{"formula": "Ag2 Br8 Pb3", "sg": "C2/m, #12", "xc": "r2SCAN+rVV10", "conduction-band effective mass [m₀]": 0.55}
{"formula": "C₆H₈N₂O", "sg": "P2₁/c, #14", "xc": "r2SCAN+rVV10", "conduction-band effective mass [m₀]": 3.80}
{"formula": "PdC₁₀N₂H₁₀Cl₂", "sg": "P1̄, #2", "xc": "r2SCAN+rVV10", "conduction-band effective mass [m₀]": 8.30}
{"formula": "As2 Ca4 Cd1 Mg1 P2", "sg": "Cm, #8", "case": "+1% (001) biaxial strain, out-of-plane dimension fixed", "xc": "r²SCAN", "conduction-band effective mass [m₀]": 0.39}
{"formula": "ordered AlP₀.₈As₀.₂", "sg": "I4̄m2, #119", "xc": "r²SCAN", "remark": "doubtful", "conduction-band effective mass [m₀]": 0.34}
{"formula": "Ca1 S3 Sn2", "sg": "I4/mmm, #139", "xc": "LDA (VWN)", "remark": "doubtful: the gap is so narrow that the bands may be inverted", "conduction-band effective mass [m₀]": 0.09}
{"formula": "As1 Sb1 Te3", "sg": "C2/m, #12", "xc": "r2SCAN+rVV10", "conduction-band effective mass [m₀]": 0.21}
{"formula": "monoclinic ferrocene (C₁₀H₁₀Fe)", "xc": "r2SCAN+D3(BJ)", "remark": "doubtful", "conduction-band effective mass [m₀]": 3.21}
{"formula": "Au1 F6 O3 Ru2", "sg": "Cm, #8", "xc": "r²SCAN", "conduction-band effective mass [m₀]": 1.20}
{"formula": "La1 Nd1 Rb2 S4", "sg": "P2/m, #10", "xc": "r2SCAN+rVV10", "conduction-band effective mass [m₀]": 0.65}
{"formula": "S1 Se1 W1", "sg": "P6̄m2, #187", "xc": "GLLB-SC", "conduction-band effective mass [m₀]": 0.41}
{"formula": "Ca1 Mg5 Se6", "sg": "C2/m, #12", "case": "biaxial ε∥ = +1.6%, (100) plane", "xc": "r2SCAN-L", "conduction-band effective mass [m₀]": 0.37}